Q: What does r2SCAN+rVV10 give for C₁₈H₁₅FO [Pc, #7]?
A: The hole band mass in a direction inclined at 21° to [100] is 3.3 m0, the m_h* along b is 4.4 m0 and the m*_h (6° off [101]) is 12 m0.

Q: What does r2SCAN+rVV10 give for Tl₂Cu₂ThTe₄ [C2/m, #12]?
A: The m_h* along b is 0.48 m0, the hole band mass in a direction inclined at 18° to [100] is 2.0 m0 and the effective hole mass along a direction tilted 18° from the normal to the a–b plane is 4.8 m0.

Task: estimate the r2SCAN+U+rVV10 result for KFe₂Cl₆ [P1̄, #2].
Answer: m*_h (8° off [101̄]) 44 m0

Task: estimate the r2SCAN+rVV10 result for RbTl₃Br₈ [C2/m, #12].
Answer: m*_h (3° off [101]) 0.80 m0, m_h* along b 5.3 m0 and m*_h (6° off [101̄]) 6.4 m0